AgAsTeO6 (No. 163), substitutional Mo impurity at the As site
functional: r2SCAN with HSE06 band edges
Franck–Condon relaxation energy on hole trapping by the 0 charge state: 0.47 eV
mean phonon energy Eph for capture of a hole by the 0 charge state: 68 meV
PL FWHM (300 K, hole capture, initial charge 0): 0.45 eV